Simulation summary

Compound	Space group	Case	Functional	Remark	Result
monoclinic LiPb2YTe4	P2/m	-	r²SCAN+rVV10	-	average QTAIM atomic volume of Li 4.4 Å³; average QTAIM atomic volume of Pb 26.9 Å³; average QTAIM atomic volume of Y 16.8 Å³; average QTAIM atomic volume of Te 44.1 Å³
tetragonal Al2Se2S	I41md	-	r²SCAN+rVV10	-	average vibrational frequency of the aluminum atoms 316 cm⁻¹; average vibrational frequency of the selenium atoms 155 cm⁻¹; average vibrational frequency of the sulfur atoms 215 cm⁻¹
(010)-oriented monoclinic Pd5Ge surface	C2/m	top layer Pd5Ge, then Pd5Ge	DFT-r2SCAN	-	direction-averaged surface stress (tensile positive) 2.0 N/m
monoclinic Y2Cu2In3	C2/m	-	DFT-r2SCAN	-	imaginary dielectric function ε2 (interband only) at 0.5 eV 59; imaginary dielectric function ε2 (interband only) at 0.75 eV 49; imaginary dielectric function ε2 (interband only) at 1 eV 51; imaginary dielectric function ε2 (interband only) at 1.25 eV 33; imaginary dielectric function ε2 (interband only) at 1.5 eV 27; imaginary dielectric function ε2 (interband only) at 2 eV 18
tetragonal Tl2PbSiTe4	I-42m	-	r²SCAN+rVV10	-	energy separation between the two highest valence bands 0.07 eV
tetragonal Sc5Ni4Au	P4/mmm	-	DFT-r2SCAN	-	average QTAIM atomic volume of Sc 10.9 Å³; average QTAIM atomic volume of Ni 20.7 Å³; average QTAIM atomic volume of Au 26.1 Å³
Sr3MnSn2O9	P-3m1	119Sn Mössbauer spectrum	DFT-r2SCAN	-	δ(Sn) relative to CaSnO3 or SnO2 -0.04 mm/s; QS(Sn) 0.03 mm/s; electric field gradient Vzz at Sn -0.38 ×10²¹ V/m²; Sn quadrupolar asymmetry parameter ηQ 0.03
In4AsP3	Amm2	Se on P's site, site 4d at 0 0.25 0.62	DD-RSH-CAM	-	(+1/0) donor level above the valence band 1.14 eV; (+1/0) donor level below the conduction band 0.00 eV
tetragonal Ta5Re2Os8Al5	P4/mmm	-	DFT-r2SCAN	-	shear modulus 148 GPa; Young's modulus E 376 GPa
monoclinic Ba2PtP2	C2/m	-	r²SCAN+rVV10	-	mean imaginary part of the interband dielectric function from 800 to 2500 nm 12
rhombohedral Y4Sc3	R-3	-	DFT-r2SCAN	-	formation enthalpy 0.11 eV atom⁻¹
rhombohedral In3Ga2As2Bi3	R3m	-	DFT-r2SCAN	-	ρ_calc 6.580 g/cc; mean distance to the closest neighbouring atom 2.659 Å; lattice parameter a 4.479 Å; unit-cell parameter c 54.94 Å; ⟨d⟩ from the Bi site to its 4 NNs 2.798 Å
orthorhombic Cu2AgGa2	Cmmm	-	DFT-r2SCAN	-	unscreened plasma energy of the conduction electrons 7.44 eV; minimum principal-axis bare plasma energy ħω_p,min 6.28 eV; energy of the lowest plasmon mode 13.15 eV; −ε1/ε2 at 633 nm 0.72; αs (opaque sample) 26 %; luminous transmittance of a 10 nm thick film 22 %
Rb8I4Br3Cl	R-3m	-	r²SCAN+rVV10	-	root-mean-square displacement of rubidium along the c axis at 298 K 0.182 Å; 298 K rms displacement ⟨u_⊥c²⟩^(1/2) of rubidium atoms 0.181 Å; root-mean-square displacement of iodine along the c axis at 298 K 0.181 Å; 298 K rms displacement ⟨u_⊥c²⟩^(1/2) of iodine atoms 0.183 Å; root-mean-square displacement of bromine along the c axis at 298 K 0.183 Å; 298 K rms displacement ⟨u_⊥c²⟩^(1/2) of bromine atoms 0.179 Å
triclinic RbCdYBr5Cl	P1	+2% uniaxial strain along [001], other dimensions held	AM05	-	calculated band gap 3.34 eV
Au3Cu4	Fmmm	-	EAM (force field)	-	V/N 14.2 A^3/atom
CdHg2Zn2Te5	R3m	-	HISS+SOC	-	calculated lowest direct band-gap energy E_dir 0.929 eV
CeIrSi2	Cmcm	-	DFT-r2SCAN	-	ρ_calc 8.68 g/cc
1L-WTe2/1L-PbI2	-	-	r²SCAN+rVV10 with HSE06 band edges	this method failed a lab check: barrier for holes	barrier height for holes going from PbI2 to WTe2 -2.06 eV
D019 WIr3	-	-	DFT-r2SCAN	-	formation enthalpy -0.36 eV atom⁻¹
CuAsN2	I-42d	-	DFT-PBEsol	-	lowest zone-centre optic mode frequency (negative when imaginary) 94.50 cm⁻¹; average κL at 300 K 8.265 W/(m K); in-plane (⊥ c) lattice thermal conductivity at 300 K 7.445 W/(m K); c-axis component of the lattice thermal conductivity tensor at 300 K 9.906 W/(m K); average κL at 300 K (isotopically pure) 8.317 W/(m K)
La2PdSi3	Imm2	-	DFT-r2SCAN	-	Re εr at 633 nm wavelength 4.1; imaginary dielectric function ε2(633 nm) 17
a-Si0.28Sr0.26Al0.23Zr0.23OxNy (N/(N+O) = 0.44)	-	-	r²SCAN+rVV10	a learned potential made the glass; this method failed its lab check; its conductivities tend to be low	κAF(300 K) 0.728 W/(m K); Dth at 300 K 0.352 mm²/s
WMoN4	C2	-	DFT-r2SCAN	-	maximum local magnetic moment 0.87 μB; net magnetization 0.00 T; spin polarization ratio at the Fermi energy (absolute value) 2 %